r²SCAN+rVV10 with HSE06 band edges gives indium on the selenium site in In2Se3 (#9) (Wyckoff position 4a at (0.12, 0.42, 0.35), chemical potentials most favourable to the defect) (remark: further charges may be stable) a formation energy with Fermi level at valence band top (charge +3) of 0.04 eV, a formation energy with Fermi level at valence band top (charge +2) of 0.09 eV, a formation energy with Fermi level at valence band top (charge +1) of 0.28 eV, a formation energy with Fermi level at valence band top (charge -1) of 3.01 eV and a formation energy with Fermi level at valence band top (charge -2) of 5.42 eV.

r²SCAN with HSE06 band edges gives a gallium monovacancy in Ga4AsP3 (#215) (growth conditions giving the lowest defect formation energy) (remark: further charges may be stable) a formation energy with Fermi level at valence band top (charge -3) of 6.01 eV.